First-principles data

When Cr₄WV (Pmma) is calculated with DFT (PBEsol), the cell volume V (12 atoms) is 149.1 Å³.
When NiGa3 (P42/mnm) is calculated with PET-OMat-S (machine-learned potential), the cell volume V is 263.4 Å³ and the number of formula units Z is 4.
When LiYOTe (P3m1) is calculated with MACE-MPA-0 (machine-learned potential), the cell volume V is 84.81 Å³, the number of formula units Z is 1 and the volume per atom is 21.20 Å³.
We ran r2SCAN meta-GGA on Pt₃Pd₅W (Imm2) and found that its cell volume V (Z = 2) is 271.1 Å³ and its volume per atom is 15.06 Å³.
We ran r2SCAN meta-GGA on Au₇Pd₅ (Imm2) and found that its cell volume V is 393.1 Å³ and its number of atoms in the cell is 24.
We ran HSE06 hybrid DFT on Zr₄Ca₃SrO₁₂ (P4̄2m) and found that its cell volume V is 266.5 Å³, its number of atoms in the cell is 20 and its volume per atom is 13.33 Å³.
We ran r2SCAN meta-GGA on TlScZrS6 (C2/m) and found that its cell volume V is 804.6 Å³, its number of formula units Z is 4 and its volume per atom is 22.35 Å³.
We ran r2SCAN meta-GGA on Rb2AlH5 (Pnma) and found that its cell volume V is 481.9 Å³, its number of atoms in the cell is 32 and its volume per atom is 15.06 Å³.
When Co₃Si₄ (C2/m) is calculated with SevenNet-0 (machine-learned potential), the cell volume V (Z = 2) is 177.7 Å³ and the volume per atom is 12.69 Å³.
When NiMg₂K₃F₉ (P3̄m1) is calculated with r²SCAN+U, the cell volume V (Z = 1) is 190.7 Å³.
When TiAgCo2 (P4/mmm) is calculated with DFT (PBEsol), the cell volume V (4 atoms) is 50.51 Å³.
When SbGa3Se4Te2 (Cm) is calculated with r2SCAN meta-GGA, the cell volume V (20 atoms) is 598.1 Å³.